Simulation summary

AgSiBO4 (space group I-4) by r²SCAN (remark: signs depend on the cell's orientation) → electronic contribution to the Pockels coefficient r51 0.12 pm/V, electronic contribution to the Pockels coefficient r13 0.12 pm/V, electronic contribution to the Pockels coefficient r63 0.26 pm/V, electronic contribution to the Pockels coefficient r41 0.27 pm/V
Bi1 Cl1 O3 Se1 (space group P2_12_12_1, No. 19) by r²SCAN (remark: signs depend on the cell's orientation) → electronic contribution to the Pockels coefficient r52 0.49 pm/V, electronic contribution to the Pockels coefficient r63 0.45 pm/V, electronic contribution to the Pockels coefficient r41 0.41 pm/V
Zn2SiO4-II by r²SCAN (remark: signs depend on the cell's orientation) → electronic contribution to the Pockels coefficient r63 -0.08 pm/V, electronic contribution to the Pockels coefficient r41 -0.09 pm/V
Al1 In1 Mg1 Se4 (space group I-4, No. 82) by r2SCAN and r2SCAN+rVV10 (remark: signs depend on the cell's orientation) → electronic contribution to the Pockels coefficient r41 -2.45 pm/V, electronic contribution to the Pockels coefficient r63 -2.53 pm/V, electronic contribution to the Pockels coefficient r51 -0.21 pm/V, electronic contribution to the Pockels coefficient r13 -0.22 pm/V
As4 Cd1 Si2 Zn1 (space group I-4, No. 82) by r²SCAN (remark: signs depend on the cell's orientation) → electronic contribution to the Pockels coefficient r63 -3.62 pm/V, electronic contribution to the Pockels coefficient r41 -3.58 pm/V, electronic contribution to the Pockels coefficient r51 0.09 pm/V, electronic contribution to the Pockels coefficient r13 0.09 pm/V
Al1 Ca2 Ga1 O5 (space group Ima2, No. 46) by r²SCAN (remark: signs depend on the cell's orientation) → electronic contribution to the Pockels coefficient r13 0.33 pm/V, electronic contribution to the Pockels coefficient r33 -0.07 pm/V, electronic contribution to the Pockels coefficient r51 0.35 pm/V, electronic contribution to the Pockels coefficient r23 0.13 pm/V, electronic contribution to the Pockels coefficient r42 0.13 pm/V
As1 K1 Zn1 (space group P-6m2, No. 187) by r2SCAN and r2SCAN+rVV10 (remark: signs depend on the cell's orientation) → electronic contribution to the Pockels coefficient r22 -4.03 pm/V
Mo1 S1 Se1 (space group P-6m2, No. 187) by r2SCAN and r2SCAN+rVV10 (remark: signs depend on the cell's orientation) → electronic contribution to the Pockels coefficient r22 0.18 pm/V
Be1 Cd3 S4 (space group P-43m, No. 215) by r²SCAN (remark: signs depend on the cell's orientation) → electronic contribution to the Pockels coefficient r41 -1.43 pm/V
K3SbS4 (space group I-43m) by r2SCAN and r2SCAN+rVV10 (remark: signs depend on the cell's orientation) → electronic contribution to the Pockels coefficient r41 -3.45 pm/V
BaGe6N8 (space group Imm2) by r²SCAN (remark: signs depend on the cell's orientation) → electronic contribution to the Pockels coefficient r23 -0.51 pm/V, electronic contribution to the Pockels coefficient r13 -0.24 pm/V, electronic contribution to the Pockels coefficient r33 1.37 pm/V, electronic contribution to the Pockels coefficient r42 -0.53 pm/V, electronic contribution to the Pockels coefficient r51 -0.23 pm/V
In2 Mg3 Se6 (space group R3, No. 146) by r2SCAN and r2SCAN+rVV10 (remark: signs depend on the cell's orientation) → electronic contribution to the Pockels coefficient r33 -2.70 pm/V, electronic contribution to the Pockels coefficient r11 -1.78 pm/V, electronic contribution to the Pockels coefficient r13 0.76 pm/V, electronic contribution to the Pockels coefficient r51 0.77 pm/V, electronic contribution to the Pockels coefficient r22 -0.01 pm/V, electronic contribution to the Pockels coefficient r41 0.00 pm/V
Ga1 Li1 O8 Rh4 (space group F-43m, No. 216) by r²SCAN (remark: signs depend on the cell's orientation) → electronic contribution to the Pockels coefficient r41 -0.48 pm/V
beta-LiAsSe2 by r²SCAN (remark: signs depend on the cell's orientation) → electronic contribution to the Pockels coefficient r33 -9.61 pm/V, electronic contribution to the Pockels coefficient r23 1.19 pm/V, electronic contribution to the Pockels coefficient r31 4.08 pm/V, electronic contribution to the Pockels coefficient r51 -4.60 pm/V, electronic contribution to the Pockels coefficient r53 3.90 pm/V, electronic contribution to the Pockels coefficient r13 -4.13 pm/V
Ba4 C2 Cu1 Li1 O10 (space group I-42m, No. 121) by r²SCAN (remark: signs depend on the cell's orientation) → electronic contribution to the Pockels coefficient r41 -0.86 pm/V, electronic contribution to the Pockels coefficient r63 -0.77 pm/V
Cu2 Te4 W1 (space group I-42m, No. 121) by r2SCAN and r2SCAN+rVV10 (remark: signs depend on the cell's orientation) → electronic contribution to the Pockels coefficient r41 -5.07 pm/V, electronic contribution to the Pockels coefficient r63 -4.33 pm/V